DFT results

Task: estimate the r²SCAN result for an Y2Mn2Si2C(20-1) slab (C2/m, No. 12) (terminated by a half layer of C over Y).
Answer: isotropic part of the surface stress tensor (positive for tension) 0.3 N/m

Task: estimate the r²SCAN result for the (10-1) surface of Y6C3S2 (C2/m) (ending in 3 Y over C3S2).
Answer: isotropic part of the surface stress tensor (positive for tension) 1.5 N/m

Task: estimate the r²SCAN result for the (101) surface of LaSnO (lanthanum tin oxide) (P4/nmm, No. 129) (terminated by Sn over O).
Answer: isotropic part of the surface stress tensor (positive for tension) 0.1 N/m

Q: What does r²SCAN give for the (10-11) surface of Ca-Cu compound CaCu5 (P6/mmm, No. 191) (terminated by a half layer of Cu over Cu and CaCu2)?
A: The isotropic part of the surface stress tensor (positive for tension) is 0.8 N/m.